First-principles data

crystal, space group, system, method, result
RhAuIn4, P4/mmm, -, r2SCAN-L, DOS within ~0.4 eV of EF 0.446 states/eV per atom
Zn3Ga3Al, R-3, -, r²SCAN, "ε′(633 nm) -50; optical dielectric constant (imaginary part, 633 nm) 26"
Pb2Hf2ZrN3, I4/mmm, no spin, r²SCAN, ρ_calc 11.04 g/cm³; DOS at the Fermi level 0.355 per eV per atom
LaNiIn2, Cmcm, -, r²SCAN, size of the Ni NMR quadrupolar coupling CQ 10.7 MHz; highest zero-field quadrupole resonance frequency of the Ni nuclei 5.91 MHz; electric field gradient Vzz at In 9.35 ×10²¹ V/m²; asymmetry parameter of the electric field gradient at In 0.21; size of the In NMR quadrupolar coupling CQ 175 MHz; highest zero-field quadrupole resonance frequency of the In nuclei 29.0 MHz
ordered Cs0.5Rb0.5SnBr3, R32, -, MS0, volume 38.7 Å3/atom
LaPdPt3B, P6/mmm, -, r²SCAN, bulk modulus K 175 GPa
Nb2O3F3, R-3m, -, r²SCAN, electric field gradient Vzz at Nb 2.19 ×10²¹ V/m²; asymmetry parameter of the electric field gradient at Nb 0.00; size of the Nb NMR quadrupolar coupling CQ 17.0 MHz; highest zero-field quadrupole resonance frequency of the Nb nuclei 2.83 MHz; electric field gradient Vzz at O 1.34 ×10²¹ V/m²; asymmetry parameter of the electric field gradient at O 0.15
HfPtSi, Imm2, -, GGA-PBEsol, E_form -1.11 eV per atom